Compound  Space group  Theory  Result
tetragonal Ca$_2$Rh$_4$GaGe$_3$  P$\bar{4}$m2  r2SCAN meta-GGA  interband ε2 (0.5 eV) 87; interband ε2 (0.75 eV) 57; interband ε2 (1 eV) 35; interband ε2 (1.25 eV) 30; interband ε2 (1.5 eV) 20; interband ε2 (2 eV) 14
tetragonal ZrNi$_6$Ga  P4/mmm  r2SCAN meta-GGA  interband ε2 (3 eV) 15; interband ε2 (5 eV) 7.7
tetragonal Mo$_2$Ru$_5$AlB$_2$  P4/mbm  r2SCAN meta-GGA  interband ε2 (3 eV) 24; interband ε2 (5 eV) 12
tetragonal Ta$_4$NbRu$_5$  P4/mmm  r2SCAN meta-GGA  interband ε2 (0.5 eV) 92; interband ε2 (0.75 eV) 41; interband ε2 (1 eV) 32; interband ε2 (1.25 eV) 27; interband ε2 (1.5 eV) 24; interband ε2 (2 eV) 23
KPt4Ge4  I422  r2SCAN meta-GGA  interband ε2 (3 eV) 16; interband ε2 (5 eV) 8.0
tetragonal MgCuAu6  No. 123  r2SCAN meta-GGA  interband ε2 (0.5 eV) 96; interband ε2 (0.75 eV) 30; interband ε2 (1 eV) 13; interband ε2 (1.25 eV) 7.5; interband ε2 (1.5 eV) 5.1; interband ε2 (2 eV) 3.3
Mg2PdSn2  C2/m  r2SCAN meta-GGA  interband ε2 (3 eV) 16; interband ε2 (5 eV) 5.4
trigonal SrLaTe$_2$  P$\bar{3}$m1  r2SCAN+rVV10  interband ε2 (0.5 eV) 18; interband ε2 (0.75 eV) 31; interband ε2 (1 eV) 2.7; interband ε2 (1.25 eV) 1.4; interband ε2 (1.5 eV) 1.6; interband ε2 (2 eV) 2.4
monoclinic Sc$_6$Sb$_5$Se  C2/m  r2SCAN meta-GGA  interband ε2 (0.5 eV) 3.7; interband ε2 (0.75 eV) 7.6; interband ε2 (1 eV) 11; interband ε2 (1.25 eV) 11; interband ε2 (1.5 eV) 12; interband ε2 (2 eV) 14
cubic SrNbO$_3$  -  r2SCAN meta-GGA  interband ε2 (0.5 eV) 1.1; interband ε2 (0.75 eV) 0.29; interband ε2 (1 eV) 0.12; interband ε2 (1.25 eV) 0.05; interband ε2 (1.5 eV) 0.02; interband ε2 (2 eV) 0.00
tetragonal Cu$_3$Al  P4/mmm  r2SCAN meta-GGA  interband ε2 (3 eV) 10; interband ε2 (5 eV) 7.1
hexagonal ScFe$_6$Ge$_6$  P6/mmm  r2SCAN meta-GGA  interband ε2 (0.5 eV) 54; interband ε2 (0.75 eV) 43; interband ε2 (1 eV) 37; interband ε2 (1.25 eV) 29; interband ε2 (1.5 eV) 26; interband ε2 (2 eV) 24
tetragonal Cu$_4$ScS$_4$  I$\bar{4}$2m  r2SCAN meta-GGA  interband ε2 (0.5 eV) 5.6; interband ε2 (0.75 eV) 3.1; interband ε2 (1 eV) 2.2; interband ε2 (1.25 eV) 1.5; interband ε2 (1.5 eV) 0.76; interband ε2 (2 eV) 0.78
Sr2Au4Sn3Sb  P-4m2  r2SCAN meta-GGA  interband ε2 (3 eV) 12; interband ε2 (5 eV) 5.9
YZr2Ru  Immm  r2SCAN meta-GGA  interband ε2 (0.5 eV) 40; interband ε2 (0.75 eV) 44; interband ε2 (1 eV) 36; interband ε2 (1.25 eV) 32; interband ε2 (1.5 eV) 27; interband ε2 (2 eV) 22
hexagonal Tm$_5$Ge$_3$C  P6$_3$/mcm  r2SCAN meta-GGA  interband ε2 (0.5 eV) 22; interband ε2 (0.75 eV) 15; interband ε2 (1 eV) 20; interband ε2 (1.25 eV) 28; interband ε2 (1.5 eV) 20; interband ε2 (2 eV) 13